DFT results

Q: What does r²SCAN with HSE06 band edges give for a N dopant on an O site in Y₃O₄Br (space group No. 63) (at (0, 0.27, 0.09), Wyckoff 8f)?
A: The N_unpaired (q = +3) is 2, the N_unpaired (q = +2) is 1, the N_unpaired (q = +1) is 0.00, the N_unpaired (q = 0) is 1 and the N_unpaired (q = -1) is 0.00.

Task: estimate the r²SCAN+rVV10 shifted to the HSE06 gap result for CuSe6F2 (space group P-1).
Answer: static refractive index n(0) 2.64, optical dielectric constant 6.99, refractive index at 589 nm 2.96, static electronic birefringence 0.859, Δn(589 nm) 1.471 and direct absorption edge (α = 1 μm⁻¹) 1.71 eV